DFT results

Formula; Symmetry; System; Functional; Remark; Result; lab value
CrCdTlI6; No. 149; -; DFT (LDA); -; "directional harmonic mean hole mass ⟨1/mh*⟩⁻¹ 0.674 m0; highest spin moment of any atom 2.729 μ_B; magnetocrystalline anisotropy energy (positive for an easy axis) -0.059 meV atom⁻¹; magnetocrystalline anisotropy energy density (positive for an easy axis) -0.266 MJ/m³; orbital moment of the most magnetic element 0.085 μ_B"; -
ThCs2Cl4I2; No. 12; -; DFT-r2SCAN; doubtful; directional harmonic mean hole mass ⟨1/mh*⟩⁻¹ 4.851 m0; -
TaRbSI2Cl2; No. 5; -; DFT (LDA); doubtful; directional harmonic mean hole mass ⟨1/mh*⟩⁻¹ 1.515 m0; -
zinc blende GaN; No. 216; under uniaxial strain of +1.6% in the [110] direction; DFT-r2SCAN; -; "directional harmonic mean hole mass ⟨1/mh*⟩⁻¹ 0.414 m0; strain energy per atom 2.543 meV atom⁻¹; applied uniaxial stress (σ > 0 for tension) 4.533 GPa"; unstrained GaN (hexagonal, P63mc): hole mass = 0.6 m_e (298 K)
Al3InP2SbAs; No. 8; biaxially strained by +2% in the (100) plane; DFT-r2SCAN; -; "directional harmonic mean hole mass ⟨1/mh*⟩⁻¹ 0.246 m0; strain energy per atom 9.265 meV atom⁻¹; avg. in-plane stress (+ = tension) 2.966 GPa"; -
CGa4Cl6O; No. 160; at 1 GPa; rVV10; -; directional harmonic mean hole mass ⟨1/mh*⟩⁻¹ 1.150 m0; -
SnOsNbLi; No. 216; -; DFT-PBEsol; -; "directional harmonic mean hole mass ⟨1/mh*⟩⁻¹ 0.486 m0; shear modulus (VRH average) 80.38 GPa; VRH Young's modulus 210.0 GPa; C11 252.4 GPa; C12 144.5 GPa"; -
Ag4SiGeS6; No. 1; -; AM05; doubtful; directional harmonic mean hole mass ⟨1/mh*⟩⁻¹ 0.529 m0; -
Cd2SiGeP3Sb; P1; -; PBEsol+D3(BJ); -; directional harmonic mean hole mass ⟨1/mh*⟩⁻¹ 0.157 m0; -
C2H5O3Re; P21/c; -; SCAN; doubtful; directional harmonic mean hole mass ⟨1/mh*⟩⁻¹ 6.748 m0; -
KNaSr2Cl6; R3; -; DFT-PBEsol; doubtful; directional harmonic mean hole mass ⟨1/mh*⟩⁻¹ 1.576 m0; -
Zn2HgCd3S6; No. 156; -; optB88-vdW; -; directional harmonic mean hole mass ⟨1/mh*⟩⁻¹ 0.325 m0; -